Computed values

ordered Ga1.5Al0.5O3 (space group P-1), substitutional N on the O site, 2i site at (0.45, 0.35, 0.94), under the growth conditions most favorable for the defect | r2SCAN with HSE06 band edges (remark: further charges may be stable) | formation energy with Fermi level at valence band top (charge 0) 3.06 eV | formation energy with Fermi level at valence band top (charge -1) 4.99 eV
Ba4Sc2Hf2O11 (space group I4/mmm), interstitial He | r²SCAN | binding energy of one added He atom -0.30 eV | volume that one added He atom takes up 1.2 Å³ | change of the cell's net moment with one He atom added 0.00 μB
Ge1 Li1 Se2 (space group P-1), substitutional N on the Se site, 2i site at (0.29, 0.78, 0.4), under the growth conditions most favorable for the defect | r2SCAN with HSE06 band edges (remark: further charges may be stable) | formation energy with Fermi level in mid gap 2.44 eV
R-3m Ti5Al2C3(0001) on P-3c1 Mg4Nb2O9(0001) | r2SCAN+rVV10 with HSE06 band edges (remark: this method failed a lab check: a barrier's change between two metals on one substrate) | electron barrier 0.40 eV | hole barrier 4.85 eV
LaCuAuAg (space group R3m) | SevenNet-l3i5 (machine-learned potential) (remark: without LO-TO splitting) | highest zone-center phonon frequency 144 cm⁻¹
Zr3NbS8 (space group R-3m), sheet, 1 layer | r2SCAN+rVV10 | cleavage energy 0.28 J/m²
ordered Mg0.75Zn0.25Te (space group P-43m), n-type conduction | r2SCAN with spin–orbit coupling | Seebeck coefficient at 300 K (doping 1e+18 per cm³) -361 μV/K | Seebeck coefficient at 300 K (doping 1e+19 per cm³) -176 μV/K | Seebeck coefficient at 300 K (doping 1e+20 per cm³) -53 μV/K
Ca4BiNTe (space group Cmcm), holes | HSE06 with spin–orbit coupling | highest power factor over relaxation time (300 K) 2.8 ×10¹⁰ W/(m K² s) | highest power factor over relaxation time (600 K) 9.2 ×10¹⁰ W/(m K² s) | highest power factor over relaxation time (900 K) 17 ×10¹⁰ W/(m K² s)
Cu3 Ru1 (space group Pmmm), in the RuIr3 lattice | HISS | theoretical band gap 0.00 eV
Pt1 Si2 Y3 Zn3 (space group P-62m) | r²SCAN | plasma frequency 2.78 eV | rms Fermi velocity 3.57 ×10⁵ m/s | resistivity times mean free path 25.9 ×10⁻¹⁶ Ω m² | lowest plasma frequency 2.72 eV | highest plasma frequency 2.90 eV | resistivity times mean free path along best axis 25.8 ×10⁻¹⁶ Ω m²
La2 Ru2 Zn3 (space group C2/m) | r²SCAN | field gradient Vzz (La) 3.49 ×10²¹ V/m² | field gradient's asymmetry (La) 0.62 | quadrupole coupling size (La) 17.4 MHz | highest NQR line (La) 3.57 MHz | field gradient Vzz (Ru) 14.7 ×10²¹ V/m² | field gradient's asymmetry (Ru) 0.90
C6H6F4N2O3 (space group P21) | r2SCAN+rVV10 shifted to the HSE06 gap | onset of direct absorption at 1 per μm 4.36 eV | theoretical onset above band gap 0.00 eV | onset of direct absorption at 10 per μm 4.48 eV | direct absorption at 589 nm 0.00 per μm | efficiency of an ideal solar cell 0.5 μm thick by direct absorption 0.0 %
Al2 Ca1 N4 Si1 (space group Pmn21) | r²SCAN | vibrational free energy (50 K) 93 meV/atom | vibrational free energy (100 K) 92 meV/atom | vibrational free energy (200 K) 88 meV/atom | vibrational free energy (298 K) 79 meV/atom | vibrational free energy (600 K) 19 meV/atom | vibrational free energy (1000 K) -112 meV/atom
3R-NbSe2 | HSE | theoretical band gap 0.00 eV [observed: NbSe2 (P63/mmc): band gap = 0 eV (a metal, no gap)]
interface of CaSnO3 with SrHf0.5Sn0.5O3 on SrHf0.5Sn0.5O3(001) | a dielectric-dependent hybrid with spin–orbit coupling (remark: this method failed a lab check: barrier for electrons) | electron barrier from the first layer into the second 2.284 eV
Nb2 V9 Zr1 (space group R-3m) | r²SCAN | unscreened plasma energy of free electrons 2.20 eV | least unscreened plasma energy over polarisations 1.76 eV | lowest plasmon 9.80 eV | sunlight absorbed by an opaque piece 37 % | daylight through a 10 nm film 14 % | width of hyperbolic range 0.00 eV
Fe1 Hf2 Ir1 (space group P4/mmm) | r²SCAN | magnetisation 0.17 T | spin polarisation at Fermi level 60 %
Mg3BiN (space group Pm-3m) | r²SCAN | mean on site force constant (Mg) 90 N/m | mean on site force constant (Bi) 105 N/m | mean on site force constant (N) 138 N/m
ordered Sc0.5Al0.5N (space group Pm) | r2SCAN+D3(BJ) | theoretical widest gap near the Fermi level 3.530 eV | theoretical gap between filled and empty levels 3.530 eV
Cu1 Ni1 Sc1 Zr1 (space group F-43m) | r²SCAN | interband ε2 (0.5 eV) 87 | interband ε2 (0.75 eV) 48 | interband ε2 (1 eV) 23 | interband ε2 (1.25 eV) 12 | interband ε2 (1.5 eV) 9.9 | interband ε2 (2 eV) 9.6
Ir1 Mg2 Ru1 Sn4 (space group Amm2) | r²SCAN | field gradient Vzz (Ru) -3.80 ×10²¹ V/m² | field gradient's asymmetry (Ru) 0.82 | quadrupole coupling size (Ru) 42.3 MHz | highest NQR line (Ru) 11.5 MHz
Al1 Ca2 F1 O9 Si2 Ti1 (space group P1), temp. 600 K | r²SCAN | frequency below which heat is carried (50%) 124 cm-1 | frequency below which heat is carried (90%) 400 cm-1
Al2 Mg1 Y2 (space group Cmmm) | r²SCAN | states at the Fermi level per eV per atom of its element (Y 4d) 1.21 | states at the Fermi level per eV per atom of its element (Al 3p) 0.32
monoclinic RuP4, (111) facet, P termination above 2 P, P and 2 Ru | r²SCAN | outer atoms move out from slab middle (P) 0.01 Å